Formula  Symmetry  Method  Result
TiW₆  R3̄  r2SCAN  unit cell volume (hexagonal axes, 21 atoms) 334.3 Å³
CaRuSiSe₅  P2₁2₁2₁  r2SCAN  unit cell volume 732.2 Å³; number of atoms in the cell 32
MnTaO3F  Cc  r2SCAN+U  unit cell volume (24 atoms) 299.5 Å³; volume per atom 12.48 Å³
Ag2Zn2Sn  P4/mbm  PBEsol  unit cell volume 176.8 Å³; number of formula units Z 2
SrLa₂Rh₄As₄  Pmmm  r2SCAN  unit cell volume (Z = 1) 225.6 Å³
MoTi₂Se₆  C2/m  rVV10  unit cell volume (18 atoms) 392.9 Å³
ZrPtNiZn  I4̄m2  HSEsol  unit cell volume 119.8 Å³; number of atoms in the cell 8; volume per atom 14.97 Å³
Zr₄Ir₃Co  Pm  SevenNet-l3i5 (machine-learned potential)  unit cell volume 144.8 Å³; number of formula units Z 1